Calculated properties

the Cu(110)/ML ZrNCl contact was studied in r2SCAN+rVV10, where its unrelaxed separation energy per unit area equals 0.501 J/m², its equilibrium interlayer distance deq equals 2.47 angstrom and its work function Φ of the contact equals 4.47 eV.
Within r2SCAN+rVV10, the VTe2/ML Bi2Se3 contact is found to have an unrelaxed separation energy per unit area of 0.257 J/m², an equilibrium interlayer distance deq of 3.53 angstrom, a work function Φ of the contact of 4.818 eV and a VL shift on addition of the two-dimensional layer of 0.150 eV.
Within r2SCAN+rVV10, the Rh(111)/ML HfS2 contact (remark: the sheet didn't stay whole) is found to have an unrelaxed separation energy per unit area of 2.236 J/m², an equilibrium interlayer distance deq of 2.027 angstrom, a work function Φ of the contact of 5.239 eV and a VL shift on addition of the two-dimensional layer of 0.051 eV.
Within r2SCAN+rVV10, monolayer GeSe on Pt(100) (remark: the sheet didn't stay whole) is found to have an unrelaxed separation energy per unit area of 2.69 J/m², a work function Φ of the contact of 5.83 eV and a VL shift on addition of the two-dimensional layer of -1.58 eV.
Within r2SCAN+rVV10, the TaSe2/ML WS2 contact is found to have an unrelaxed separation energy per unit area of 0.304 J/m², an equilibrium interlayer distance deq of 3.38 angstrom, a work function Φ of the contact of 5.62 eV and a VL shift on addition of the two-dimensional layer of -0.125 eV.
Within r2SCAN+rVV10, the Re(10-10)/ML BiOBr contact is found to have an unrelaxed separation energy per unit area of 0.635 J/m², an equilibrium interlayer distance deq of 2.66 angstrom, a work function Φ of the contact of 4.81 eV and a VL shift on addition of the two-dimensional layer of -0.427 eV.
the TiN(100)/ML MoSi2N4 contact was studied in r2SCAN+rVV10, where its unrelaxed separation energy per unit area equals 0.519 J/m², its equilibrium interlayer distance deq equals 3.08 angstrom, its work function Φ of the contact equals 2.81 eV and its VL shift on addition of the two-dimensional layer equals 0.628 eV.
Within r2SCAN+rVV10, the Co(10-10)/ML MoS2 contact is found to have an unrelaxed separation energy per unit area of 1.384 J/m², an equilibrium interlayer distance deq of 1.944 angstrom, a work function Φ of the contact of 4.817 eV and a VL shift on addition of the two-dimensional layer of 0.057 eV.